Simulation summary

When tin silicide (SnSi₅) (#119) (+3% (001) biaxial strain, out-of-plane dimension fixed) is calculated with GGA-PBEsol (remark: doubtful: the gap is so narrow that the bands may be inverted), the mean electron effective mass is 0.29 m_e.
We ran phonons at Γ and the response to a field (r²SCAN) on silver magnesium indium sulfide (AgMg₂InS₄) (#8) and found that its static permittivity, as AMSET was given it is 8.2 and its polar phonon's effective energy is 32 meV.
We ran vdW-DF-cx on Sr2NH (R-3m) and found that its volume is 19.4 Å³/atom.
When In3AsTe2Br2 (P3m1) is calculated with r²SCAN+rVV10, the net magnetic moment is 0.00 μB/atom.
When WSe₂ grown at 1100 °C (anion share 0.6) with Nb at a doping level of 10^20.7 cm⁻³ is calculated with HSE06 with charged-cell correction, the acceptor level is 0.139 eV.
When rock-salt titanium carbide is calculated with optB88-vdW, the density of states within about 0.2 eV of the Fermi level is 0.148 states/eV per atom, the shear modulus (Hill average) is 179.9 GPa, the Young's modulus (Hill average) is 436.7 GPa, the elastic constant C11 is 517.6 GPa, the elastic constant C12 is 122.5 GPa and the elastic constant C44 is 169.0 GPa. As measured, it has a shear modulus of 182 GPa (cubic, 293 K, polycrystal average from single-crystal data), a Young's modulus of 448 GPa (cubic), a C11 of 513 GPa (single crystal, 298 K), a C12 of 110 GPa (single crystal) and a C44 of 175 GPa (cubic, single crystal, 298 K).
We ran GGA-PBEsol on BSb (F-43m) and found that its lattice constant a is 5.225 Å, its density is 6.175 g/cm³, its mean distance to the nearest neighbour is 2.262 Å and its mean distance from Sb to its 4 nearest neighbours is 2.262 Å.
We ran r²SCAN+U on LiMn2AsO6 (R3) and found that its largest atomic moment is 4.03 μB, its magnetisation is 0.99 T and its lead of parallel spins over the best other order is 7 meV per magnetic atom.
When ordered In₀.₅Al₀.₅N (#160) (-1.5% (0001) biaxial strain) is calculated with revPBE+D3(BJ), the hole mass (harmonic mean over directions) is 0.393 m_e.
We ran r2SCAN meta-GGA on rock-salt yttrium monosulfide (#225) and found that its density of states within about 0.2 eV of the Fermi level is 0.445 states/eV per atom, its mean Fermi velocity is 8.946 10⁵ m/s, its Drude plasma energy (mean over directions) is 6.891 eV and its resistivity times mean free path, ρλ (mean over directions) is 10.02 10⁻¹⁶ Ω m².
When cesium silver antimonide (Cs₃Ag₃Sb₂) (#166) (gap: HSE06, wavelength: 589, thickness: 500) is calculated with PBE with independent particles and HSE06's gap, where absorption reaches 1 per μm (remark: by direct transitions alone, 0.12 eV above the indirect gap), the photon energy at which absorption reaches 1 per μm is 2.01 eV.
We ran r²SCAN+U+rVV10 on manganese tungsten bromide (MnWBr₅) (#12) and found that its theoretical least direct gap is 3.42 eV.
When cubic antiperovskite Na₃HTe is calculated with HSE06 hybrid DFT, the theoretical band gap is 3.59 eV.
We ran GGA-PBE on a neutral O interstitial in ordered Mg₀.₂Zn₀.₈O (#8) (simulation box of 30 atoms) and found that its largest shift of a host atom is 0.786 Å.
When CaSn2Sb2 (P-3m1) is calculated with GGA-PBEsol, the lowest optical phonon at the zone centre (negative if imaginary) is 36.92 cm⁻¹.
We ran r²SCAN+rVV10 on Sc₂Sr₃O₅Br₂ (#139) and found that its formation energy is -3.31 eV/atom.
When antifluorite Li2S (Fm-3m) (+4.5% shear strain between [110] and [001]) is calculated with PET-OMAD-S (machine-learned potential), the lowest optical phonon at the zone centre (negative if imaginary) is 308.9 cm⁻¹.
We ran r²SCAN+rVV10 on NbPb4Se2 (P3m1) and found that its highest plasma frequency of any direction is 6.33 eV and its difference between the highest and the lowest plasma frequency is 5.15 eV.
We ran HSE06 hybrid DFT on chalcopyrite silver aluminum selenide and found that its theoretical least direct gap is 2.31 eV, its density is 4.89 g/cm³ and its energy above competing phases is -75 meV/atom. When it is measured, the band gap is 2.55 eV (chalcopyrite) and the density is 5.07 g/cm³ (chalcopyrite, X-ray).
When MnCrO₄ (manganese chromate) (#109) is calculated with r2SCAN meta-GGA, the density is 5.08 g/cm³, the energy above competing phases is 17 meV/atom, the cohesive energy is 5.09 eV/atom and the states at Fermi level is 0.14 per eV per atom.
When Sr2AlSbO6 (Fm-3m) is calculated with r2SCAN meta-GGA, the density-of-states mass of the electrons is 0.33 mₑ, the electron mass in the lightest direction is 0.34 mₑ, the electron mass in the heaviest direction is 0.34 mₑ, the electrons' distance to the next band at their edge is 2.94 eV, the density-of-states mass of the holes is 4.86 mₑ and the hole mass in the lightest direction is 1.71 mₑ.
We ran GGA-PBE on a neutral Al vacancy (site 1 of 2) in ordered Ga₀.₅Al₀.₅As (#160) (simulation box of 32 atoms) and found that its theoretical widest gap near the Fermi level is 0.520 eV and its theoretical gap between filled and empty levels is 0.000 eV.
We ran r2SCAN meta-GGA on lithium cobalt palladium fluoride (LiCoPdF₆) (#163) and found that its theoretical least direct gap is 0.62 eV.
We ran r2SCAN meta-GGA on iron tantalum sulfide (FeTa₄S₈) (#194) and found that its density is 7.33 g/cm³ and its cohesive energy is 5.80 eV/atom.